DFT results

Sn2S (Imma) / r2SCAN / bulk modulus B0 24 GPa
TmNiAl2 (Cmcm) / r2SCAN / bulk modulus B0 104 GPa
MgMnP2O7 (No. 14) / r2SCAN+U / bulk modulus B0 118 GPa
Nb2CrAg (No. 123) / MACE-MPA-0 (machine-learned potential) (remark: doubtful: the cell is unstable against strain in DFT) / bulk modulus B0 126 GPa
Rb5AgO2Te (No. 123) / PBEsol / bulk modulus B0 22 GPa
Mg3RuNi2In3 (No. 189) / PBEsol / bulk modulus B0 88 GPa
Sr7Mg16NiP16 (Cm) / PBEsol / bulk modulus B0 55 GPa
GdAg2Si2 (No. 139) / r2SCAN / bulk modulus B0 104 GPa
Y3GaC (No. 221) / r2SCAN / bulk modulus B0 84 GPa
Sb10S3 (No. 166) / r2SCAN+rVV10 / bulk modulus B0 39 GPa
K2SrBeI4Br2 (No. 36) / r2SCAN / bulk modulus B0 13 GPa
BeMn4Se2Te3 (No. 8) / SevenNet-l3i5 (machine-learned potential) (remark: not the ground state) / bulk modulus B0 51 GPa